Calculated properties

ScNiCu [Cmcm]; linear response in r2SCAN; EPC constant λ: 0.33
Ag₂HgSiTeSe₃ [Cm], (010) surface; r²SCAN (remark: on (010), next to Ag, Hg and Se); final-state energy for H₂ dissociation onto adjacent sites (r2SCAN): 0.32 eV
In₂BNSb₂ [Cm]; PBEsol; formation energy from the elements: 0.14 eV/atom
MgSc2O4 [Fd-3m]; HSE06; calculated E_gap: 5.73 eV